As1 F5 O1 Rb2 [I4mm]; r2SCAN; E above hull 0.0 meV per atom; cohesive energy (E_coh) 3.84 eV/atom; calculated density 3.78 g/cc
CrPoO2 [R-3m]; r2SCAN+U (remark: One compound that might be among its lowest competing phases, CrPo5O8 (structure by analogy, space group P2_1/c, with 112 atoms in its primitive cell), went uncalculated, so the energy above the hull may be too low); E above hull 330 meV per atom
K2Li2TeSe [P4mm]; r2SCAN+rVV10; E above hull 15 meV per atom; cohesive energy (E_coh) 3.04 eV/atom; calculated density 3.10 g/cc; SOC-corrected formation energy -1.319 eV/atom
Ca1 Cu1 N1 [P4_2/mmc]; r2SCAN; E above hull 0.0 meV per atom; cohesive energy (E_coh) 4.25 eV/atom; calculated density 4.30 g/cc
Cs2LiF3 [C2/m]; r2SCAN; E above hull 10 meV per atom; cohesive energy (E_coh) 3.88 eV/atom; calculated density 4.42 g/cc
Sc3IrO7 [C2221]; r2SCAN; E above hull 62 meV per atom; cohesive energy (E_coh) 6.38 eV/atom; calculated density 5.89 g/cc; SOC-corrected formation energy -2.839 eV/atom
Ba1 Cl8 Sn1 Sr2 [Pmmm]; r2SCAN+rVV10; E above hull 35 meV per atom; cohesive energy (E_coh) 4.17 eV/atom; calculated density 3.44 g/cc; SOC-corrected formation energy -2.494 eV/atom
Ni1 O1 S1 Sr1 [P4/nmm]; r2SCAN; E above hull 210 meV per atom; cohesive energy (E_coh) 4.68 eV/atom; calculated density 4.69 g/cc
Bi2 Mn1 Na3 S6 [C2/m]; r2SCAN; E above hull 48 meV per atom; cohesive energy (E_coh) 3.32 eV/atom; calculated density 4.57 g/cc; SOC-corrected formation energy -0.860 eV/atom
Ba2 Ce1 In1 S5 [Cmc2_1]; r2SCAN+rVV10; E above hull 7 meV per atom; cohesive energy (E_coh) 5.01 eV/atom; calculated density 4.66 g/cc
C14H20ClN [P21]; r2SCAN+rVV10; E above hull 117 meV per atom; cohesive energy (E_coh) 4.61 eV/atom; calculated density 1.27 g/cc
Mn1 O5 Ta1 [Pnma]; r2SCAN+U; E above hull 223 meV per atom; calculated density 4.70 g/cc; SOC-corrected formation energy -2.160 eV/atom
O9 Ta2 Zn4 [P-1]; r2SCAN; E above hull 29 meV per atom; cohesive energy (E_coh) 5.46 eV/atom; calculated density 7.30 g/cc; SOC-corrected formation energy -2.300 eV/atom
Br9 Nb3 Tl2 [C2/m]; r2SCAN+rVV10; E above hull 0.0 meV per atom; cohesive energy (E_coh) 3.80 eV/atom; calculated density 5.82 g/cc; SOC-corrected formation energy -1.029 eV/atom
O6 Rh1 Sr3 Yb1 [R-3c]; r2SCAN; E above hull 0.0 meV per atom; cohesive energy (E_coh) 5.46 eV/atom; calculated density 6.82 g/cc
F6 Mg1 Nb1 [C2/m]; r2SCAN; E above hull 11 meV per atom; cohesive energy (E_coh) 5.15 eV/atom; calculated density 3.32 g/cc
Dy1 O8 Rb1 W2 [P-3m1]; r2SCAN (remark: 4f levels left out); E above hull 56 meV per atom; calculated density 5.16 g/cc; SOC-corrected formation energy -2.710 eV/atom
Ag3 Cd2 O6 Pu1 [C2/m]; r2SCAN+U; E above hull 44 meV per atom; calculated density 7.73 g/cc
Cu2 Se4 Si1 Sr1 [I222]; r2SCAN; E above hull 45 meV per atom; cohesive energy (E_coh) 3.89 eV/atom; calculated density 4.92 g/cc
Ba3 Cl2 In2 O5 [I4/mmm]; r2SCAN; E above hull 0.0 meV per atom; cohesive energy (E_coh) 4.83 eV/atom; calculated density 5.79 g/cc
RbSmMgS3 [P21/m]; r2SCAN+rVV10 (remark: 4f levels left out); E above hull 87 meV per atom; calculated density 3.44 g/cc
Tl3ErSc2Se6 [C2/m]; r2SCAN+rVV10 (remark: 4f levels left out); E above hull 4 meV per atom; calculated density 7.05 g/cc; SOC-corrected formation energy -1.470 eV/atom
Cs2 Si1 Te4 [C2/m]; r2SCAN+rVV10; E above hull 0.0 meV per atom; cohesive energy (E_coh) 3.09 eV/atom; calculated density 4.44 g/cc; SOC-corrected formation energy -0.749 eV/atom
Ca1 O8 P2 Ti1 [P-3m1]; r2SCAN; E above hull 54 meV per atom; cohesive energy (E_coh) 5.90 eV/atom; calculated density 3.14 g/cc
Bi1 Ga1 Ni2 Ti2 [I-42d]; r2SCAN; E above hull 0.0 meV per atom; cohesive energy (E_coh) 4.43 eV/atom; calculated density 8.15 g/cc; SOC-corrected formation energy -0.443 eV/atom
Cu1 Fr1 S3 Th1 [Cmcm]; r2SCAN+rVV10; E above hull 0.0 meV per atom; calculated density 6.08 g/cc; SOC-corrected formation energy -1.688 eV/atom
Nb1 O4 Sc1 [C2/m]; r2SCAN; E above hull 21 meV per atom; cohesive energy (E_coh) 6.98 eV/atom; calculated density 4.08 g/cc
C12H12AlCl2N [P2_1]; r2SCAN+rVV10; E above hull 177 meV per atom; cohesive energy (E_coh) 4.92 eV/atom; calculated density 1.45 g/cc
skutterudite CoAs3 [Im-3]; r2SCAN; E above hull 0.0 meV per atom; cohesive energy (E_coh) 3.62 eV/atom; calculated density 6.83 g/cc [measured: density 6.73 g/cm³ (skutterudite)]
Rb6At2Cl3 [C2/m]; r2SCAN+rVV10; E above hull 53 meV per atom; calculated density 3.42 g/cc; SOC-corrected formation energy -1.701 eV/atom
Cd1 Cs1 Er1 Te3 [Cmcm]; r2SCAN+rVV10 (remark: 4f levels left out); E above hull 0.0 meV per atom; calculated density 6.04 g/cc; SOC-corrected formation energy -1.275 eV/atom [measured: density 6.016 g/cm³ (orthorhombic, calculated from X-ray cell)]
Br4 Cs2 I2 Sn1 [I4/mmm]; r2SCAN+rVV10; E above hull 8 meV per atom; cohesive energy (E_coh) 2.86 eV/atom; calculated density 4.67 g/cc; SOC-corrected formation energy -1.320 eV/atom